First-principles data

1. La<sub>6</sub>As<sub>5</sub>Te (space group C2/m): r2SCAN+rVV10 interband ε2 (3 eV) 8.2, interband ε2 (5 eV) 8.2
2. Y2SiTe (space group R-3m): r2SCAN+rVV10 interband ε2 (3 eV) 8.8, interband ε2 (5 eV) 10
3. LaY2ScO (space group P4/mmm): r²SCAN interband ε2 (0.5 eV) 65, interband ε2 (0.75 eV) 42, interband ε2 (1 eV) 28, interband ε2 (1.25 eV) 27, interband ε2 (1.5 eV) 23, interband ε2 (2 eV) 15
4. In4Bi (space group Cmce): r2SCAN+rVV10 interband ε2 (0.5 eV) 97, interband ε2 (0.75 eV) 75, interband ε2 (1 eV) 89, interband ε2 (1.25 eV) 66, interband ε2 (1.5 eV) 43, interband ε2 (2 eV) 21
5. TiCu5Sn2 (space group P4/mmm): r²SCAN interband ε2 (3 eV) 15, interband ε2 (5 eV) 8.1
6. SrPtCu<sub>2</sub> (space group R3m): r²SCAN interband ε2 (3 eV) 7.0, interband ε2 (5 eV) 4.5
7. Mg<sub>3</sub>Cu<sub>8</sub>In (space group R3m): r²SCAN interband ε2 (3 eV) 8.1, interband ε2 (5 eV) 4.6
8. LaYMg<sub>6</sub> (space group R-3m): r²SCAN interband ε2 (0.5 eV) 12, interband ε2 (0.75 eV) 19, interband ε2 (1 eV) 31, interband ε2 (1.25 eV) 32, interband ε2 (1.5 eV) 24, interband ε2 (2 eV) 23
9. ErPtGa (space group Pnma): r²SCAN interband ε2 (3 eV) 11, interband ε2 (5 eV) 7.4
10. CaSc2Pd2 (space group P4/mbm): r²SCAN interband ε2 (0.5 eV) 98, interband ε2 (0.75 eV) 33, interband ε2 (1 eV) 25, interband ε2 (1.25 eV) 20, interband ε2 (1.5 eV) 17, interband ε2 (2 eV) 9.9
11. YNbGe (space group P4/nmm): r²SCAN interband ε2 (0.5 eV) 21, interband ε2 (0.75 eV) 14, interband ε2 (1 eV) 14, interband ε2 (1.25 eV) 16, interband ε2 (1.5 eV) 19, interband ε2 (2 eV) 18
12. Sc3PtGaAl2Ge2 (space group Amm2): r²SCAN interband ε2 (3 eV) 16, interband ε2 (5 eV) 9.4
13. Pd<sub>2</sub>TiAl (space group P4/mmm): r²SCAN interband ε2 (0.5 eV) 56, interband ε2 (0.75 eV) 43, interband ε2 (1 eV) 30, interband ε2 (1.25 eV) 24, interband ε2 (1.5 eV) 17, interband ε2 (2 eV) 13
14. MgZrIrCu (space group F-43m): r²SCAN interband ε2 (0.5 eV) 51, interband ε2 (0.75 eV) 49, interband ε2 (1 eV) 34, interband ε2 (1.25 eV) 19, interband ε2 (1.5 eV) 10, interband ε2 (2 eV) 12
15. Pd<sub>5</sub>PtCu<sub>6</sub> (space group C2/m): r²SCAN interband ε2 (3 eV) 10, interband ε2 (5 eV) 5.1
16. LiSr2Pd4As3 (space group P-4m2): r²SCAN interband ε2 (3 eV) 8.2, interband ε2 (5 eV) 5.1